Formula, Symmetry, Functional, Result
Ta₂CSe₂, "C2/m, no. 12", r2SCAN+D3(BJ)-ATM, unit cell volume (10 atoms) 175.1 Å³
PtAu₂, "Cmcm, no. 63", PBEsol, unit cell volume (12 atoms) 196.1 Å³
KAgSnF₆, "F-43m, no. 216", r²SCAN, unit cell volume (Z = 4) 663.9 Å³; volume per atom 18.44 Å³
Ag₇AsS₆, "P2₁3, no. 198", HSE06+D3, unit cell volume 1101 Å³; number of formula units Z 4
YGaAl₂N₄, "P-42m, no. 111", PBE, unit cell volume (Z = 1) 102.4 Å³; volume per atom 12.80 Å³
TiMg, P4/nmm, r²SCAN, unit cell volume (4 atoms) 77.76 Å³
RbCuAg₂TeSe, "Cm, no. 8", LDA, unit cell volume 343.6 Å³; number of formula units Z 2; volume per atom 28.63 Å³
ZnSnTe₂, "R-3m, no. 166", PBEsol, "unit cell volume (hexagonal axes, Z = 6) 637.5 Å³"
C₁₄H₁₀N₂O₂, "P-1, no. 2", r2SCAN+rVV10, unit cell volume (Z = 2) 521.4 Å³
tetragonal Mo5Si3, I4/mcm, PBEsol, unit cell volume (32 atoms) 449.9 Å³
Rb2KGe3Cl9, P-1, r2SCAN+rVV10, unit cell volume 866.1 Å³; number of formula units Z 2
Na₂HgSn, "F-43m, no. 216", r²SCAN, unit cell volume 380.3 Å³; number of atoms in the cell 16